First-principles data

Formula, Space group, Case, Method, Remark, Result
monoclinic K2AgAs3Se6, "P2_1/c, No. 14", "Sr_Ag, under the most favorable growth conditions for the defect", r2SCAN+rVV10 with HSE06 band edges, further charges may be stable, formation energy with Fermi level at valence band top (charge +1) 0.49 eV; formation energy with Fermi level at valence band top (charge 0) 1.86 eV; formation energy with Fermi level at valence band top (charge -1) 3.23 eV
Pt9InAl2, P4/mmm, -, DFT-r2SCAN, -, states at Fermi level with spin-orbit coupling 0.63 per eV per atom
orthorhombic CaAgCoF6, "P2_12_12_1, No. 19", -, r2SCAN+U, -, formation energy -2.63 eV per atom
CaF2(110)/CaBr2(110) interface, -, -, r2SCAN+rVV10, -, work of separation 0.16 J/m²; shortest distance across 2.98 Å; interface dipole -0.24 eV
trigonal TlCdSbBr6, "P312, No. 149", -, CAM-B3LYP, -, theoretical widest gap near the Fermi level 5.861 eV; theoretical gap between filled and empty levels 5.861 eV
Mo2Ru3Cu2Rh, Amm2, -, DFT (LDA), -, density of states within about 0.2 eV of the Fermi level 0.721 states/eV per atom
orthorhombic CaPdSi2, "Immm, No. 71", -, DFT-r2SCAN, -, interband ε2 (0.5 eV) 41; interband ε2 (0.75 eV) 34; interband ε2 (1 eV) 33; interband ε2 (1.25 eV) 28; interband ε2 (1.5 eV) 20; interband ε2 (2 eV) 17
Li3NbO4, Pmn21, -, GW (G0W0 from r2SCAN), -, theoretical band gap 8.22 eV
triclinic Pr5Si2O8(SeO3)3F, "P-1, No. 2", "V_F, under the most favorable growth conditions for the defect", r2SCAN with HSE06 band edges, further charges may be stable, formation energy with Fermi level at valence band top (charge +1) -2.00 eV
4H-zinc monoselenide, -, hole transport, r2SCAN with spin–orbit coupling, -, highest power factor over relaxation time (300 K) 6.0 ×10¹⁰ W/(m K² s); highest power factor over relaxation time (600 K) 14 ×10¹⁰ W/(m K² s)
tetragonal CuAl3P2Te2, "P-4m2, No. 115", -, DFT-PBEsol, -, mean electron effective mass 0.39 electron masses
monoclinic Zr2CuAl2, "C2/m, No. 12", -, DFT-r2SCAN, -, permittivity at 633 nm (ε1) -2.2; permittivity at 633 nm (ε2) 15
stibiocolumbite (NbSbO4), -, "Sn_Sb, under the most favorable growth conditions for the defect", r2SCAN with HSE06 band edges, further charges may be stable, formation energy with Fermi level at valence band top (charge 0) 1.35 eV; formation energy with Fermi level at valence band top (charge -1) 2.72 eV
tetragonal NbMn3Rh4, "P4/mmm, No. 123", -, DFT-r2SCAN, -, wavelength (dip in reflectance) 550 nm; reflectance (dip in reflectance) 54 %
orthorhombic LaNi4Ga, "Cmmm, No. 65", -, DFT (LDA), -, formation energy -0.47 eV per atom
monoclinic CaZn2P, "Cm, No. 8", -, PET-OMat-S (machine-learned potential), -, lowest optical phonon at the zone centre (negative if imaginary) 87.30 cm⁻¹
Zr2Co2Pb, P4/mbm, -, DFT-r2SCAN, -, bulk modulus 124 GPa
rhombohedral AgCo3Pd2Se8, "R3m, No. 160", -, DFT-r2SCAN, -, nearest neighbours (Co–Se) 2.36 Å; nearest neighbours (Pd–Se) 2.47 Å; nearest neighbours (Ag–Se) 2.50 Å
ScFe4P12, Im-3, -, DFT-r2SCAN, -, plasma frequency 1.60 eV; rms Fermi velocity 1.73 ×10⁵ m/s; resistivity times mean free path 39.0 ×10⁻¹⁶ Ω m²
tetragonal TaPt9Sn2, "P4/mmm, No. 123", -, DFT-r2SCAN, -, field gradient's asymmetry (Ta) 0.00; field gradient Vzz (Sn) 1.44 ×10²¹ V/m²; field gradient's asymmetry (Sn) 0.00
beta-tantalum oxide nitride, -, "(100) facet, top layer O, then Ta, from the bulk band edges", DFT-HSE06, -, surface electron affinity 4.75 eV
rutile germanium oxide, -, (Ga_Ge + Al_Ge) complex, PBE0, -, transition level above valence band (0/-1) 0.63 eV; transition level above valence band (-1/-2) 1.23 eV
triclinic Rb2Li2SiO4, "P-1, No. 2", "Mg_Li, Wyckoff position 2i (0.43, 0.19, 0.44)", r2SCAN with HSE06 band edges, further charges may be stable, unpaired electrons (charge +1) 0.00; unpaired electrons (charge 0) 1
tetragonal Mg6ZnSn, "P4/mmm, No. 123", -, DFT-r2SCAN, -, bulk modulus 47 GPa
monoclinic Mg3Si4O10(O2), "Cc, No. 9", -, r2SCAN+rVV10 and r2SCAN, -, largest longitudinal e 0.02 C/m²; size of hydrostatic d 0.3 pC/N; largest thickness coupling k2 0.0 %; largest shear thickness coupling k2 0.0 %; largest clamped film e31f 0.03 C/m²; largest harvesting figure 0.02 GPa
tetragonal CaY2O2, "I4/mmm, No. 139", -, r2SCAN+rVV10, -, width of the clear window above the lowest plasmon 1.34 eV; width of the hyperbolic range of photon energy 0.29 eV; chroma C* 49; lightness L* 74; redness a* -9; yellowness b* 48
CsCaTbCl6, P312, -, r2SCAN+rVV10, 4f levels left out, energy above hull 44 meV/atom; density 2.85 g/cm³
monoclinic Ba2Np3S8, "C2/m, No. 12", -, r2SCAN+rVV10, -, electron density of states mass 10 m_e; effective density of conduction states at 300 K 8e+20 per cm³; distance to the next conduction band of its spin 0.00 eV; distance to the conduction bottom of the other spin 0.87 eV; hole mass 8.0 m_e; hole density of states mass 7.3 m_e
indium(II) selenide, -, two-dimensional (2D) nanosheet, vdW-DF-C09, -, hole mass (harmonic mean over directions) 4.044 m_e
monoclinic In2HfS3, "P2_1/m, No. 11", hole transport, r2SCAN with spin–orbit coupling, "The undoped crystal's own electrons and holes change the coefficient by 10 μV/K or more up to 10¹⁹ per cm³ at 300 K, up to 10²⁰ at 600 K and up to 10²⁰ at 900 K, and the second set's often at heavier doping and lower temperature too. Those values, of which some even have their sign reversed, hang on the gap, and on giving electrons and holes the same relaxation time. r2SCAN usually makes a gap too narrow. HSE06 gives these bands a gap of 0.11 eV", Seebeck coefficient at 300 K (doping 1e+18 per cm³) 7 μV/K; Seebeck coefficient at 300 K (doping 1e+19 per cm³) 92 μV/K; Seebeck coefficient at 300 K (doping 1e+20 per cm³) 88 μV/K; Seebeck coefficient at 300 K (doping 1e+21 per cm³) 12 μV/K
orthorhombic Fr2CuI5, "Fmmm, No. 69", -, r2SCAN+rVV10, -, field gradient Vzz (Fr) 6.01 ×10²¹ V/m²; field gradient's asymmetry (Fr) 0.27; field gradient Vzz (Cu) -6.78 ×10²¹ V/m²; field gradient's asymmetry (Cu) 0.52; quadrupole coupling size (Cu) 36.1 MHz; highest NQR line (Cu) 18.8 MHz
TaRu3, P63/mmc, "(0001) surface, 6.5 Å film", v2-sregTM, -, work function 4.70 eV